DFT results

Calculations on cesium cadmium bromide (P6$_{3}$/mmc) with DFT (PBEsol) yield a volume of the conventional unit cell (10 atoms) of 337.0 Å³.
With r2SCAN meta-GGA, we obtain for NdZr3Ta2 (Cmcm) a unit-cell volume (Z = 24) of 3316 Å³.
With DFT (PBE), we obtain for Ta$_{4}$C$_{3}$N (Pm$\bar{3}$m) a unit cell volume of 88.97 Å³, a number of atoms in the cell of 8 and a volume per atom of 11.12 Å³.
Calculations on Ca$_{3}$Al$_{2}$Si$_{2}$ (Immm) with r2SCAN meta-GGA yield a unit cell volume of 341.9 Å³ and a number of atoms in the cell of 14.
With HSE06 hybrid DFT, we obtain for YTaO4 (I41/amd) a unit cell volume of 350.6 Å³ and a number of formula units Z of 4.
With EAM (force field), we obtain for Fe$_{3}$Pt$_{5}$CoNi (Pm) a conventional cell volume of 128.0 Å³, a number of formula units Z of 1 and a volume per atom of 12.80 Å³.
With PET-OMAD-S (machine-learned potential), we obtain for Ru$_{5}$GeSi$_{4}$ (P4/mmm) a unit cell volume of 125.4 Å³ and a number of formula units Z of 1.
With r²SCAN+rVV10, we obtain for LiHCO3·H2O (P1) a conventional cell volume of 73.44 Å³ and a number of formula units Z of 1.
Calculations on Pt$_{10}$CuNi (Imm2) with PET-OMat-S (machine-learned potential) yield a cell volume V of 362.0 Å³ and a number of formula units Z of 2.
Calculations on Al$_{26}$BP$_{27}$ (F$\bar{4}$3m) with B3LYP yield a cell volume V (216 atoms) of 4454 Å³.
With r²SCAN+D4, we obtain for Ge$_{8}$Se$_{7}$S (P$\bar{1}$) a unit cell volume of 756.5 Å³ and a number of formula units Z of 2.
Calculations on MgCdSe$_{2}$ (Cm) with DFT-LDA yield a unit cell volume of 417.4 Å³ and a number of atoms in the cell of 16.